Simulation summary

Calculations on Bi2O3 (#164) with r²SCAN shifted to the HSE06 gap yield a calculated absorption onset energy minus bandgap of 0.46 eV, an E_onset (direct absorption, α = 10/μm) of 3.11 eV, an optical absorption coefficient for vertical transitions at a wavelength of 589 nm of 0.00 per μm and an ideal PCE at 0.5 μm absorber thickness (direct transitions only) of 10.5 %. Calculations on Sc4AgAuGa2 (#166) with r²SCAN yield an absorption cross section per unit volume of a small sphere in water from 400 to 700 nm of 17 μm²/μm³ and an absorption cross section per unit volume of a small sphere in water from 700 to 1350 nm of 8.0 μm²/μm³. With r²SCAN, we obtain for La2Ni3RhSb4 (#115) an absorption cross section per unit volume of a small sphere in water from 400 to 700 nm of 18 μm²/μm³ and an absorption cross section per unit volume of a small sphere in water from 700 to 1350 nm of 6.7 μm²/μm³. Calculations on Hf3TiRh4As4 (#215) with PBEsol yield a mean atomic volume of 17.7 Å³/atom. Calculations on TiO(SeO3) (P21/c) with r²SCAN+rVV10 yield a density of 3.84 g/cc, a signed distance to the hull of all other phases (positive above) of 156 meV per atom and an E_coh of 5.12 eV per atom. Calculations on SrCu2GeSe4 (#40) with r²SCAN, Reuss's bound at 300 K yield a bulk modulus in the Reuss approximation at T = 300 K from the r2SCAN meta-GGA of 42.8 GPa. With mTASK, we obtain for InAl4As3Sb2 (#44) a calculated band gap of 2.11 eV. With r²SCAN+rVV10, we obtain for S50Sb24Te26 glass (remark: a learned potential made the glass; this method failed its lab check; its conductivities tend to be low) a k_AF (T = 600 K) of 0.175 W/m-K. With r²SCAN + SOC, we obtain for Cs2Be2S3 (#15) a r²SCAN bandgap including SOC of 3.84 eV. Calculations on Sr3CrTi2O9 (#12) with HSE06 yield a largest sphere-integrated Cr moment magnitude of 1.66 μ_B. Calculations on n-type conduction in Sr2CaP4 (#43) with HSE06 + SOC yield a Seebeck coefficient at 900 K and a carrier concentration of 1e+18 cm⁻³ of -683 uV/K, a Seebeck coefficient at 900 K and a carrier concentration of 1e+19 cm⁻³ of -485 uV/K, a Seebeck coefficient at 900 K and a carrier concentration of 1e+20 cm⁻³ of -291 uV/K and a Seebeck coefficient at 900 K and a carrier concentration of 1e+21 cm⁻³ of -119 uV/K. With r²SCAN, we obtain for BaFe2Se4 (#87) a density-of-states mass of conduction electrons of 6.4 m_e, an effective DOS N_c (T = 300 K) of 4.1e+20 cm⁻³, an energy separation to the next conduction band of the same spin of 0.06 eV, a hole effective mass of 1.5 m_e, a valence-band density-of-states effective mass of 6.1 m_e and an effective density of states for holes at T = 300 K of 3.8e+20 cm⁻³.